First-principles data

monoclinic ScBiO3 / Boltzmann equation in r2SCAN+rVV10 / fractional contribution of intermode tunnelling to κ_ph at room temperature from the phonon Boltzmann equation in r2SCAN: 21.11 % / κ_L anisotropy (max/min) at room temperature from the r²SCAN phonon BTE: 1.25 / lowest directional κ_L at room temperature (r2SCAN, phonon BTE): 2.15 W/m·K / mean ratio of phonon line width to phonon frequency at room temperature (DFT-BTE, r2SCAN): 3.17 % / lattice thermal conductivity (κ_xx + κ_yy + κ_zz)/3 at room temperature (r2SCAN, BTE): 2.36 W/m·K
zinc-blende ZnS (space group F-43m) / Boltzmann equation in r2SCAN+rVV10 / fractional contribution of intermode tunnelling to κ_ph at room temperature from the phonon Boltzmann equation in r2SCAN: 1.15 % / κ_L anisotropy (max/min) at room temperature from the r²SCAN phonon BTE: 1.00 / lowest directional κ_L at room temperature (r2SCAN, phonon BTE): 38.64 W/m·K / mean ratio of phonon line width to phonon frequency at room temperature (DFT-BTE, r2SCAN): 1.53 % / lattice thermal conductivity (κ_xx + κ_yy + κ_zz)/3 at room temperature (r2SCAN, BTE): 38.64 W/m·K [measured: thermal conductivity 27 W/(m K) (m-ZnS grade)]
wolframite-type MgWO4 (space group P2/c) / Boltzmann equation in r2SCAN / fractional contribution of intermode tunnelling to κ_ph at room temperature from the phonon Boltzmann equation in r2SCAN: 4.55 % / κ_L anisotropy (max/min) at room temperature from the r²SCAN phonon BTE: 1.95 / lowest directional κ_L at room temperature (r2SCAN, phonon BTE): 5.27 W/m·K / mean ratio of phonon line width to phonon frequency at room temperature (DFT-BTE, r2SCAN): 1.60 % / lattice thermal conductivity (κ_xx + κ_yy + κ_zz)/3 at room temperature (r2SCAN, BTE): 7.44 W/m·K
potassium tantalum oxide (KTa3O8) (space group P21/c) / Boltzmann equation in r2SCAN / fractional contribution of intermode tunnelling to κ_ph at room temperature from the phonon Boltzmann equation in r2SCAN: 26.35 % / r2SCAN anisotropy ratio (max/min) of the lattice thermal conductivity κ_L at room temperature: 2.17 / lowest directional κ_L at room temperature (r2SCAN): 1.46 W/m·K / r2SCAN average phonon linewidth-to-frequency ratio at room temperature: 2.4 % / lattice thermal conductivity (κ_xx + κ_yy + κ_zz)/3 at room temperature (r2SCAN, BTE): 2.12 W/m·K
BeGa2GeN4 (space group Pc) / Boltzmann equation in r2SCAN+rVV10 / fractional contribution of intermode tunnelling to κ_ph at room temperature from the phonon Boltzmann equation in r2SCAN: 0.22 % / κ_L anisotropy (max/min) at room temperature from the r²SCAN phonon BTE: 1.17 / lowest directional κ_L at room temperature (r2SCAN, phonon BTE): 64.13 W/m·K / mean ratio of phonon line width to phonon frequency at room temperature (DFT-BTE, r2SCAN): 0.26 % / r²SCAN+rVV10 κ_l,avg at room temperature: 71.1 W/m·K